Ca2CrNbO6 in Fm-3m was studied in DFT-r2SCAN, where its mean spins with what they induce (Cr) equals 2.94 μB.
ZrVBr6 in P-31m was studied in r2SCAN+U+rVV10, where its mean spins with what they induce (V) equals 3 μB.
Within r2SCAN+U, NaLaCoWO6 in P21 is found to have a mean spins with what they induce (Co) of 3 μB.
Within DFT-r2SCAN, Sr2CoSbO6 in P21/c is found to have a mean spins with what they induce (Co) of 3.89 μB.
Within r2SCAN+rVV10, C14H26CoO6 in P-1 is found to have a mean spins with what they induce (Co) of 3 μB.
Within DFT-r2SCAN, LaFe2Al10 in Cmcm is found to have a mean spins with what they induce (Fe) of 0.75 μB.
pyrite-type NiS2 in Pa-3 was studied in DFT-r2SCAN, where its mean spins with what they induce (Ni) equals 1.72 μB.
Within r2SCAN+U, BiMnInO6 in P-31c is found to have a mean spins with what they induce (Mn) of 3 μB.
RaCoF4 in P21 was studied in r2SCAN+U, where its mean spins with what they induce (Co) equals 3 μB.
Within DFT-r2SCAN, Ni6PdO8 in Fm-3m is found to have a mean spins with what they induce (Ni) of 1.85 μB.
Within DFT-r2SCAN, SmCo2Ge2 in I4/mmm is found to have a mean spins with what they induce (Co) of 0.90 μB.
Within r2SCAN+U, K2CrO3 in C2/c is found to have a mean spins with what they induce (Cr) of 2 μB.
Within DFT-r2SCAN, Co3MnS4 in P-43m is found to have a mean spins with what they induce (Co) of 2.52 μB and a mean spins with what they induce (Mn) of 3.56 μB.
ZnIrCl6 in C2 was studied in DFT-r2SCAN, where its mean spins with what they induce (Ir) equals 0.99 μB.
TiFeGa5 in P4/mmm was studied in DFT-r2SCAN, where its mean spins with what they induce (Fe) equals 1.35 μB.
NbVGa in Imma was studied in DFT-r2SCAN (remark: The state that began with all its spins parallel has lost its moments, and lies 8.0 meV per spin above this order in r2SCAN, which is far less than parallel spins do in the model. So its spins don't follow the model, and none of these values can be relied on), where its mean spins with what they induce (V) equals 0.59 μB.
Within r2SCAN+U, FeGaF5 in Immm is found to have a mean spins with what they induce (Fe) of 4 μB.
Within r2SCAN+rVV10, KCrSnSe4 in Pm is found to have a mean spins with what they induce (Cr) of 3 μB.
YFeW2O8 in P-1 was studied in DFT-r2SCAN, where its mean spins with what they induce (Fe) equals 3.78 μB.
SrCoF5 in C2/c was studied in r2SCAN+U, where its mean spins with what they induce (Co) equals 4 μB.
Na2MnHf2Te6 in C2/m was studied in r2SCAN+rVV10, where its mean spins with what they induce (Mn) equals 5 μB.
Within r2SCAN+U, SnWF5 in C2/c is found to have a mean spins with what they induce (W) of 3 μB.
Mg4VRh5 in P4/mmm was studied in DFT-r2SCAN, where its mean spins with what they induce (V) equals 0.52 μB.
RuAsO4 in I41md was studied in DFT-r2SCAN, where its mean spins with what they induce (Ru) equals 0.85 μB.